First-principles data

Q: What does r²SCAN+U fit to orders give for Mn4FeCr3F20 (space group P-1) (transition: Curie)?
A: The Curie temperature TC in the mean-field approximation (energy-mapping method) is 179 K and the Weiss constant from a fit to ordered spin states is -108 K.

Task: estimate the revPBE+D3 result for the point defect V_Sb⁰ (3-fold site) in Bi2Sb2S3Te3 (space group Cm, no. 8) (30-atom cell) (remark: doubtful: the moment doesn't fit the electron count, so bands are partly filled on this k-mesh).
Answer: total spin magnetic moment of the cell 0.575 μB and largest atomic spin magnetic moment 0.147 μB